{"compound": "Pb2AcAgSe4", "space_group": "No. 139", "method": "SevenNet-l3i5 (machine-learned potential)", "V/N [Å3/atom]": 29.3}
{"compound": "Ta2V3C4", "space_group": "C2/m", "method": "DFT-r2SCAN", "bulk modulus [GPa]": 265}
{"compound": "Pmmn RuB2(110) on I41/amd Mg2NF(001), fit 3", "method": "r2SCAN+rVV10", "shortest distance across the interface [Å]": 1.44, "interfacial dipole energy [eV]": 2.77}
{"compound": "SiC2N4 (110) with a CdTe (110) overlayer", "method": "r2SCAN+rVV10", "interfacial work of separation [J m-2]": 0.301, "shortest distance across the interface [Å]": 2.24, "interfacial dipole energy [eV]": -0.00365}
{"compound": "pertechnetyl fluoride", "space_group": "No. 14", "method": "r2SCAN+rVV10", "Bader partial charge averaged over Tc sites [e]": 2.70, "Bader partial charge averaged over O sites [e]": -0.68, "Bader partial charge averaged over F sites [e]": -0.66}
{"compound": "Al5Pd2Sr", "space_group": "No. 71", "method": "DFT-r2SCAN", "remark": "metallic, and in good metals electrons carry most of the heat", "ratio of bulk modulus to shear modulus": 1.74, "v_l [km s⁻¹]": 5.56, "v_t [km s⁻¹]": 3.17, "Debye-averaged speed of sound [km s⁻¹]": 3.52, "θ_D [K]": 394, "minimum lattice contribution to the thermal conductivity [W/m-K]": 0.93}
{"compound": "NaMnInCl4", "space_group": "P21/m", "method": "r2SCAN+U+rVV10", "average electron effective mass [m_e]": 1.20}
{"compound": "Cu2Sb-type manganese aluminum germanide", "system": "isolated Co solute atom", "method": "DFT-r2SCAN", "remark": "it replaces Mn; with a chemical potential of -0.49 eV for the replaced atom", "E_sol relative to the pure solute element [eV]": -0.20}
{"compound": "ordered TiGa0.5Al0.5", "space_group": "No. 225", "system": "using the Sc2GaAl cell parameters", "method": "DFT-PBEsol", "total magnetic moment per atom [Bohr magnetons per atom]": 0.23}
{"compound": "MgCdHg2Te4", "space_group": "P-42m", "method": "SCAN+rVV10", "V/N [Å3/atom]": 33.8}
{"compound": "Pd4W", "space_group": "No. 87", "method": "DFT-r2SCAN", "bulk modulus [GPa]": 231}
{"compound": "Cu2SiS3", "space_group": "No. 36", "method": "DFT-PBEsol", "V/N [Å3/atom]": 17.1}
{"compound": "RhNiNaCl6", "space_group": "No. 163", "method": "DFT-HSE06", "computed bandgap energy [eV]": 3.49}
{"compound": "U2NaRb2O7", "space_group": "No. 63", "method": "r2SCAN+U", "number of 2p electrons per oxygen atom in filled states": 4.7, "occupied O 2p band centre relative to the VBM [eV]": -2.96}
{"compound": "YLiSSe", "space_group": "No. 160", "method": "MS1", "formation enthalpy [eV per atom]": -1.91}
{"compound": "Mg3LiKO4", "space_group": "No. 8", "method": "MACE-MPA-0+D3(BJ) (machine-learned potential)", "polycrystalline shear modulus in the Voigt-Reuss-Hill approximation [GPa]": 41.55, "E_Hill [GPa]": 104.6, "Poisson's ratio (Voigt–Reuss–Hill average)": 0.259, "v_L (polycrystal) [km s⁻¹]": 6.805, "transverse elastic wave velocity in the polycrystal [km s⁻¹]": 3.883, "θ_D^el [K]": 557.3}